With r²SCAN, we obtain for TlP5 (Pmc21) (remark: signs depend on the cell's orientation) a second-harmonic generation coefficient d32 of -79.6 pm/V, a second-harmonic generation coefficient d33 of 27.9 pm/V and a second-harmonic generation coefficient d31 of 2.46 pm/V. Calculations on Ti3VC2Sb2 (P3m1, #156) with r²SCAN yield a spectral width of the hyperbolic regime of 0.00 eV and a ⟨ε2^inter⟩ (800–2500 nm) of 39.